{"formula": "In2O3 (indium oxide)", "sg": "No. 160", "xc": "r2SCAN shifted to the HSE06 gap", "long-wavelength refractive index": 2.04, "optical dielectric constant": 4.15, "real part of the complex refractive index at 589 nm": 2.14, "long-wavelength birefringence": 0.042, "birefringence Δn at 589 nm": 0.002, "direct optical absorption onset E_onset at 1 μm⁻¹ [eV]": 2.53, "experiment": "In2O3 (Ia-3): electronic permittivity 3.95; In2O3 (cubic, Tl2O3 type, Ia-3): refractive index 2.08 (at 589.3 nm)"}
{"formula": "orthorhombic Nd2TiO5", "case": "600 K", "xc": "r²SCAN", "phononic part of the thermal conductivity for heat flow along the crystallographic a axis [W/(m K)]": 2.4, "κ_ph ∥ b [W/(m K)]": 4.3, "lattice part of the thermal conductivity along c [W/(m K)]": 2.3}
{"formula": "Zr6O2N", "sg": "No. 162", "case": "using the Zr6C2N cell parameters", "xc": "r²SCAN", "N(E) within ~0.2 eV of E_F [states/eV per atom]": 0.408, "G_Hill [GPa]": 90.97, "Young's modulus (Voigt–Reuss–Hill average) [GPa]": 223.2, "elastic constant C11 [GPa]": 275.4, "elastic constant C12 [GPa]": 67.51, "elastic constant C13 [GPa]": 70.49}
{"formula": "intermetallic Mn3Cu", "sg": "No. 59", "xc": "PBEsol+DMFT", "highest long-lived on-site d-electron moment in the paramagnetic (PM) phase [Bohr magnetons]": 1.064, "maximum short-time (τ = 0) d-shell moment [Bohr magnetons]": 2.328, "quasiparticle mass enhancement": 2.189}
{"formula": "CsGaSb2 (cesium gallium antimonide)", "sg": "No. 33", "case": "wavelength: 670, thickness: 2000, diameter: 20, bias: 3, gap: HSE06, bands: semilocal", "xc": "a photodiode's simulation (drift-diffusion, with HSE06's gap and AMSET on r2SCAN's bands)", "QE at 670 nm [%]": 0.00, "bandwidth-efficiency product [GHz]": 0.00}
{"formula": "LiCaBi", "sg": "Pnma", "xc": "r2SCAN+rVV10", "effective electron mass in the b direction [mₑ]": 0.34, "electron effective mass along c [mₑ]": 0.51, "electron effective mass along a [mₑ]": 1.1}
{"formula": "YI3 (yttrium iodide)", "sg": "No. 148", "xc": "r2SCAN+rVV10 shifted to the HSE06 gap", "index of refraction at 589 nm for light polarized perpendicular to the c-axis": 2.19, "index of refraction for c-polarized light (589 nm)": 2.16}
{"formula": "Ti4Co8Ga3Ge (titanium cobalt gallium germanide)", "sg": "No. 166", "xc": "r²SCAN", "DOS at the Fermi level [per eV per atom]": 0.32}
{"formula": "BaCuTiS3 (barium copper titanium sulfide)", "sg": "No. 63", "xc": "r²SCAN", "absolute value of the nuclear quadrupole coupling constant of copper [MHz]": 1.61, "highest-frequency Cu NQR line [MHz]": 0.812, "electric field gradient V_zz at Ti [×10²¹ V/m²]": 5.43, "asymmetry parameter of the electric field gradient at Ti": 0.87, "absolute value of the nuclear quadrupole coupling constant of titanium [MHz]": 32.4, "highest-frequency Ti NQR line [MHz]": 6.38}
{"formula": "intermetallic CaPdAu2Ga4", "sg": "No. 166", "xc": "r²SCAN", "avg. Bader vol. (Ca) [Å^3]": 14.0, "avg. Bader vol. (Pd) [Å^3]": 19.8, "avg. Bader vol. (Au) [Å^3]": 28.1, "avg. Bader vol. (Ga) [Å^3]": 16.4}
{"formula": "MgCd2Se3", "sg": "P3m1", "xc": "PBEsol", "calculated direct gap E_g,dir [eV]": 0.892}
{"formula": "BeS (beryllium sulfide)", "sg": "No. 160", "case": "missing Be atom (v_Be), Wyckoff position 3a (0, 0, 0.68)", "xc": "r2SCAN with HSE06 band edges", "remark": "further charges may be stable", "E(2−/−) - E_VBM [eV]": 1.85, "E_CBM - E(2−/−) [eV]": 2.25}